## AuTiZr₂ (P4/mmm, #123)
HSE06 hybrid DFT results
unit cell volume: 80.03 Å³
number of formula units Z: 1

## ZrSrO₃ (Imma, #74)
DFT (PBEsol) results
unit cell volume (20 atoms): 275.1 Å³
volume per atom: 13.75 Å³

## W₃Ti (Immm, #71)
EAM (force field) results
cell volume: 130.2 Å³
number of atoms in the cell: 8

## Co₂Rb₂O₅ (C2, #5)
r2SCAN+U results
cell volume: 308.0 Å³
number of formula units Z: 2

## Ir₂Eu₆N₆O (R3̄, #148)
PBE+U results
unit-cell volume (hexagonal axes, Z = 3): 798.8 Å³

## Zr3WOs3Si2 (P-62m)
r2SCAN meta-GGA results
volume of the conventional unit cell (Z = 1): 150.5 Å³
volume per atom: 16.72 Å³

## In2SiGeO7 (Cm)
SevenNet-l3i5+D3(BJ) (machine-learned potential) results
cell volume V (Z = 2): 278.8 Å³

## ScSiS₃ (P3̄1m, #162)
HSE06+D3 results
cell volume (10 atoms): 218.4 Å³
volume per atom: 21.84 Å³

## AlSc₃N₄ (Cmmm, #65)
r2SCAN meta-GGA results
cell volume V: 171.5 Å³
number of formula units Z: 2
volume per atom: 10.72 Å³

## GeZrO₃ (Pm3̄m, #221)
DFT (PBEsol) results
cell volume V: 67.88 Å³
number of formula units Z: 1

## AgAlTe2 (Fdd2)
DFT (PBE) results
volume of the conventional unit cell: 1006 Å³
number of formula units Z: 8

## Si₃N₂H₃Cl₁₁ (R3, #146)
r2SCAN+D4 results
unit-cell volume (hexagonal axes): 1553 Å³
number of atoms in the cell: 57

## GeF₂ (Pnma, #62)
r2SCAN meta-GGA results
volume of the unit cell: 196.7 Å³
number of formula units Z: 4

## Nb2HgZn2Al2Si2 (Cmcm)
r2SCAN meta-GGA results
unit cell volume: 2366 Å³
number of formula units Z: 16
volume per atom: 16.43 Å³

## MgCa₂Sb₂ (Pnma, #62)
r2SCAN+rVV10 results
conventional cell volume: 588.2 Å³
number of atoms in the cell: 20

## 6R-TaSe₂
HSE06+D3(BJ) results
unit-cell volume (hexagonal axes, 18 atoms): 363.0 Å³
volume per atom: 20.17 Å³